Calculated properties

We ran DFT (r2SCAN) on holmium hydride oxide [No. 216] (at 600 K) and found that its median mean free path of heat carriers is 41 nm, its median velocity of the phonons responsible for heat conduction is 3.0 km/s and its thermal-conductivity-weighted median phonon lifetime is 11 ps.
When LiNdTiO₄ [No. 129] (at 600 K) is calculated with DFT (r2SCAN), the median mean free path of heat carriers is 3.5 nm, the median velocity of the phonons responsible for heat conduction is 3.2 km/s and the thermal-conductivity-weighted median phonon lifetime is 1.4 ps.
When Ba₃Fe₂TeO₉ [No. 186] (at 600 K) is calculated with r2SCAN+U, the median mean free path of heat carriers is 8.8 nm, the median velocity of the phonons responsible for heat conduction is 2.5 km/s and the thermal-conductivity-weighted median phonon lifetime is 3.1 ps.
We ran DFT (r2SCAN) on ordered Ba₀.₅Sr₀.₅MgSi [No. 99] (at 600 K) and found that its median mean free path of heat carriers is 23 nm, its median velocity of the phonons responsible for heat conduction is 2.6 km/s and its thermal-conductivity-weighted median phonon lifetime is 8.6 ps.
We ran DFT (r2SCAN) on KAl(CO₃)₂ [No. 148] (at 600 K) and found that its median mean free path of heat carriers is 6.1 nm, its median velocity of the phonons responsible for heat conduction is 3.3 km/s and its thermal-conductivity-weighted median phonon lifetime is 1.8 ps.
When Co₂GeO₃ [No. 2] (at 300 K) is calculated with r2SCAN+U, the median mean free path of heat carriers is 35 nm, the median velocity of the phonons responsible for heat conduction is 2.5 km/s and the thermal-conductivity-weighted median phonon lifetime is 12 ps.
When Gd₃AlCrS₇ [No. 1] (at 600 K) is calculated with DFT (r2SCAN), the median mean free path of heat carriers is 16 nm, the median velocity of the phonons responsible for heat conduction is 2.4 km/s and the thermal-conductivity-weighted median phonon lifetime is 6.2 ps.
We ran r2SCAN+U on MnSc₂SnO₆ [No. 146] (at 300 K) and found that its median mean free path of heat carriers is 75 nm, its median velocity of the phonons responsible for heat conduction is 3.6 km/s and its thermal-conductivity-weighted median phonon lifetime is 16 ps.